Calculated properties

Formula, Space group, System, measured, Method, Remark, Result
amorphous Ta69Si21Pb10 oxide, -, -, -, r2SCAN+rVV10, a learned potential made the glass, vibrational entropy at 300 K 2.44 k_B per atom; zero-point energy 76.0 meV/atom
BaIrAl9, P63/mmc, -, -, r2SCAN, -, energy above hull 0.0 meV/atom; cohesive energy 4.18 eV/atom; states at Fermi level 0.36 per eV per atom; unenhanced Sommerfeld coefficient 9.5 mJ/(mol K²); density 4.56 g/cm³; formation energy with spin-orbit coupling -0.403 eV/atom
yttrium molybdate (Y2Mo3O12), R-3c, -, -, "a learned potential, harmonic, at constant volume, on a structure that the potential relaxed and DFT didn't", -, harmonic heat capacity at 298 K by a learned potential 318 J/(mol K)
Ba2BiMgS5, Cmc21, -, -, r2SCAN+rVV10, -, energy above hull 100 meV/atom; cohesive energy 4.22 eV/atom; states at Fermi level 0.51 per eV per atom; unenhanced Sommerfeld coefficient 10.80 mJ/(mol K²); density 4.66 g/cm³; formation energy with spin-orbit coupling -1.490 eV/atom
V3Pd, Cmmm, -, -, r2SCAN, -, energy above hull 46 meV/atom; cohesive energy 4.65 eV/atom; states at Fermi level 0.87 per eV per atom; unenhanced Sommerfeld coefficient 8.24 mJ/(mol K²); density 7.81 g/cm³
Ni3Pd3Cd2, P-3m1, superlattice with 2/2 periodicity, -, PBEsol+DMFT, -, electronic heat capacity coefficient γ 71.848 mJ/(mol K²)
HfCoZn2, Pmmn, -, -, r2SCAN, -, energy above hull 61 meV/atom; cohesive energy 3.70 eV/atom; states at Fermi level 0.43 per eV per atom; unenhanced Sommerfeld coefficient 4.04 mJ/(mol K²); density 10.48 g/cm³; formation energy with spin-orbit coupling -0.190 eV/atom
Sc2NiRu, P4/mmm, -, -, r2SCAN, -, energy above hull 11 meV/atom; cohesive energy 5.32 eV/atom; states at Fermi level 0.37 per eV per atom; unenhanced Sommerfeld coefficient 3.44 mJ/(mol K²); density 6.51 g/cm³
Y3Ni4B4N3, I4/mmm, -, -, r2SCAN, -, energy above hull 27 meV/atom; cohesive energy 6.07 eV/atom; states at Fermi level 0.38 per eV per atom; unenhanced Sommerfeld coefficient 12.6 mJ/(mol K²); density 6.35 g/cm³
Na2ZrSe3, C2/m, -, -, r2SCAN, -, vibrational entropy (50 K) 25.8 J/(mol K); vibrational entropy (100 K) 81.6 J/(mol K); vibrational entropy (200 K) 167.4 J/(mol K); vibrational entropy (298 K) 223.8 J/(mol K); vibrational entropy (600 K) 325.8 J/(mol K); vibrational entropy (1000 K) 402.0 J/(mol K)
La4Sb2PTe, P2/m, -, -, r2SCAN+rVV10, -, energy above hull 44 meV/atom; cohesive energy 5.25 eV/atom; states at Fermi level 0.28 per eV per atom; unenhanced Sommerfeld coefficient 5.36 mJ/(mol K²); density 6.09 g/cm³; formation energy with spin-orbit coupling -1.684 eV/atom
NbNi4As2, P42/mnm, -, -, r2SCAN, -, energy above hull 24 meV/atom; cohesive energy 4.74 eV/atom; states at Fermi level 0.74 per eV per atom; unenhanced Sommerfeld coefficient 12.25 mJ/(mol K²); density 8.93 g/cm³
TiMn3Pd12, P4/mmm, -, -, r2SCAN, -, energy above hull 4 meV/atom; cohesive energy 4.42 eV/atom; states at Fermi level 0.67 per eV per atom; unenhanced Sommerfeld coefficient 25.1 mJ/(mol K²); density 10.42 g/cm³
chalcopyrite silver gallium ditelluride (AgGaTe2), -, -, "linear thermal expansion coefficient = 4.2 10⁻⁶/K, standard entropy = 186.8 J/(mol K) (298 K, EMF)", PBEsol, -, mean linear thermal expansion coefficient at 300 K 6.489 10⁻⁶/K; mean Grüneisen parameter at 300 K 0.710; heat capacity at constant pressure at 300 K 96.96 J/(mol K); entropy at 298.15 K 177.44 J/(mol K)
Hf3InN4, Pm-3m, -, -, r2SCAN, -, mean linear thermal expansion coefficient at 300 K 7.379 10⁻⁶/K; mean Grüneisen parameter at 300 K 1.859; heat capacity at constant pressure at 300 K 167.44 J/(mol K); entropy at 298.15 K 195.44 J/(mol K)
InB4P4Sb, I-4, -, -, PBEsol, -, lowest optical phonon at the zone centre (negative if imaginary) 133.4 cm⁻¹; mean electronic relative permittivity 12.15; mean linear thermal expansion coefficient at 300 K 3.838 10⁻⁶/K; mean Grüneisen parameter at 300 K 0.733; heat capacity at constant pressure at 300 K 178.0 J/(mol K); entropy at 298.15 K 166.6 J/(mol K)
Nb5MoSn2, P-4m2, -, -, PBEsol+DMFT, -, electronic heat capacity coefficient γ 27.792 mJ/(mol K²)
Mg2Rh, I4/mmm, -, -, r2SCAN, -, heat capacity at constant pressure at 300 K 69.6 J/(mol K); specific heat at 300 K 0.459 J/(g K); electrons part of heat capacity 0.6 J/(mol K)
α-cristobalite germanium(IV) oxide (GeO2), -, -, "GeO2 (amorphous): linear thermal expansion coefficient = 7 10⁻⁶/K; GeO2 (phase not stated): heat capacity = 52.1 J/(mol K) (298 K), standard entropy = 55.3 J/(mol K) (298 K); GeO2 (rutile, P42/mnm): Grüneisen parameter = 1.166 (293 K, thermal, from Hill average bulk modulus, ultrasonic pulse)", PET-OMAD-S (machine-learned potential), -, mean linear thermal expansion coefficient at 300 K 9.396 10⁻⁶/K; mean Grüneisen parameter at 300 K 0.268; heat capacity at constant pressure at 300 K 53.64 J/(mol K); entropy at 298.15 K 60.69 J/(mol K)
BaScAs, P4/nmm, -, -, r2SCAN+rVV10, -, energy above hull 27 meV/atom; cohesive energy 4.28 eV/atom; states at Fermi level 0.73 per eV per atom; unenhanced Sommerfeld coefficient 5.13 mJ/(mol K²); density 4.31 g/cm³
B19 NbPt, -, -, -, PBEsol+DMFT, -, electronic heat capacity coefficient γ 4.240 mJ/(mol K²)
Co2Ag2Ir3, Cm, under biaxial strain of +1.6% in the (001) plane, -, PBEsol+DMFT, -, electronic heat capacity coefficient γ 64.309 mJ/(mol K²)
NiCu6Au5, Cmmm, -, -, r2SCAN, -, energy above hull 22 meV/atom; cohesive energy 3.79 eV/atom; states at Fermi level 0.27 per eV per atom; unenhanced Sommerfeld coefficient 7.6 mJ/(mol K²); density 14.14 g/cm³; formation energy with spin-orbit coupling -0.042 eV/atom
Fe3Co3Ni4, P3m1, -, -, PBEsol+DMFT, -, electronic heat capacity coefficient γ 120.9 mJ/(mol K²)
vanadium(V) sulfide (V2S5), P21/m, -, -, PBEsol+DMFT, -, electronic heat capacity coefficient γ 1.351 mJ/(mol K²)
La2Pd5Pt5, Pmmm, -, -, r2SCAN, -, energy above hull 0.0 meV/atom; cohesive energy 5.48 eV/atom; states at Fermi level 0.74 per eV per atom; unenhanced Sommerfeld coefficient 21.0 mJ/(mol K²); density 13.36 g/cm³; formation energy with spin-orbit coupling -0.735 eV/atom
ordered CaAu2In0.5Al1.5, P-4m2, -, -, r2SCAN, -, energy above hull 24 meV/atom; cohesive energy 3.75 eV/atom; states at Fermi level 0.38 per eV per atom; unenhanced Sommerfeld coefficient 4.55 mJ/(mol K²); density 8.41 g/cm³; formation energy with spin-orbit coupling -0.673 eV/atom
Sr3In2P4, Pnnm, -, -, r2SCAN+rVV10, -, vibrational entropy (50 K) 36.0 J/(mol K); vibrational entropy (100 K) 108.0 J/(mol K); vibrational entropy (200 K) 225.9 J/(mol K); vibrational entropy (298 K) 306.9 J/(mol K); vibrational entropy (600 K) 458.1 J/(mol K); vibrational entropy (1000 K) 572.4 J/(mol K)
CoNi2Cu3Zn3Al3, Cmm2, -, -, PBEsol+DMFT, -, electronic heat capacity coefficient γ 17.45 mJ/(mol K²)
cerium ditelluride (CeTe2), P4/nmm, -, -, r2SCAN+rVV10, -, energy above hull 6 meV/atom; cohesive energy 4.63 eV/atom; states at Fermi level 0.22 per eV per atom; unenhanced Sommerfeld coefficient 1.53 mJ/(mol K²); density 7.05 g/cm³; formation energy with spin-orbit coupling -1.501 eV/atom
B19 VPt, -, -, -, r2SCAN, -, energy above hull 0.0 meV/atom; cohesive energy 5.85 eV/atom; states at Fermi level 0.48 per eV per atom; unenhanced Sommerfeld coefficient 2.26 mJ/(mol K²); density 14.25 g/cm³; formation energy with spin-orbit coupling -0.674 eV/atom
CoRh2, Pnma, "double counting: fixed, bands: r2scan, kelvin: 600", -, r2SCAN+DMFT at 600 K with a fixed double counting, -, "magnetic ions' share of the states at the poorer edge of the gap by DMFT, taken as 0 if there is no gap or a wide band sets it 0.00 %; electronic heat capacity coefficient by DMFT 24.6 mJ/(mol K²)"